Simulation summary

ZnIn2P4 (space group I-42d) / r2SCAN+rVV10 / total magnetic moment per atom: 0.00 μB per atom
MnSbO4 (space group Cmmm) / r2SCAN+U+rVV10 / spacing between the uppermost valence band and the next one of like spin: 0.55 eV
CaTe (space group Pm-3m) / HSE06 / high-frequency dielectric constant: 7.55 / optical refractive index: 2.75 / birefringence: 0.000 / R (below Eg): 0.218 / αe: 9.69 Å³ per formula unit
ordered Hg0.5Cd0.5Te (space group Pmn21), Cd_i / HSE06 (remark: further charges may be stable) / transition level ε(+2/+1) measured from the VBM: 0.56 eV / transition level ε(+2/+1) measured down from the CBM: 0.16 eV
Hg4SnS4Te (space group R3m) / GGA-PBEsol / computed band-gap energy: 0.00 eV
SrFeRuO6 (space group P312) / r2SCAN+U / centroid of the Sr-projected phonon DOS: 123 cm^-1 / centroid of the Fe-projected phonon DOS: 329 cm^-1 / centroid of the Ru-projected phonon DOS: 250 cm^-1 / centroid of the O-projected phonon DOS: 436 cm^-1
LaVO2(IO3)4·H2O (space group P21) / r²SCAN / mean La Bader volume: 17.9 Å3 / mean V Bader volume: 6.6 Å3 / mean H Bader volume: 1.5 Å3 / mean I Bader volume: 17.1 Å3 / mean O Bader volume: 15.2 Å3
ordered Mg1.5Zn3.5Al (space group R-3m) / r²SCAN / imaginary part of the interband dielectric function at 3 eV: 13 / imaginary part of the interband dielectric function at 5 eV: 1.9
Bi2ZnO6 (space group P-31m), 300 K / r²SCAN / cubic force at classical thermal amplitudes (% of harmonic): 15 / percent 4-phonon contribution to τ⁻¹ of heat-carrying phonons: 9 / coherences' conductivity κC as a percentage of total lattice thermal conductivity: 8
ordered ZnSe0.875S0.125 (space group F-43m), V_Zn, 16e site at (0.62, 0.62, 0.62), most favorable growth conditions for the defect / r2SCAN with HSE06 band edges / formation energy ΔEf with the Fermi level at the center of the bandgap: 1.01 eV
Li4La3Ge4 (space group Immm), V_Li^0, Li-rich limit / r²SCAN / formation energy E_f: 1.52 eV
SrIn2S4 (space group Cccm) / r2SCAN and r2SCAN+rVV10 / ωLO,max: 353 cm^-1
Nb3Al2N (space group P4132) / r²SCAN / Nb 4d projected DOS at the Fermi level (states/eV per Nb atom): 0.53 / Al 3p projected DOS at the Fermi level (states/eV per Al atom): 0.091 / N 2p projected DOS at the Fermi level (states/eV per N atom): 0.058
HoPtSi (space group Pnma) / r²SCAN / rigidity modulus: 69.4 GPa / elastic modulus (E): 180 GPa / Poisson ratio: 0.29 / mass per unit volume: 11.7 g cm⁻³ / K: 143 GPa / universal anisotropy index A^U: 0.27
In3Ga3PAs5 (space group R3) / HSE06 / computed minimum vertical band gap: 0.499 eV
melt-quenched amorphous ITZO (In:Zn:Sn = 61:30:9) / r2SCAN+rVV10 (remark: a learned potential made the glass) / harmonic specific heat at 100 K: 0.179 J g⁻¹ K⁻¹ / harmonic specific heat at 150 K: 0.257 J g⁻¹ K⁻¹ / harmonic specific heat at 200 K: 0.316 J g⁻¹ K⁻¹ / harmonic specific heat at 250 K: 0.359 J g⁻¹ K⁻¹ / harmonic specific heat at 300 K: 0.389 J g⁻¹ K⁻¹ / harmonic specific heat at 400 K: 0.425 J g⁻¹ K⁻¹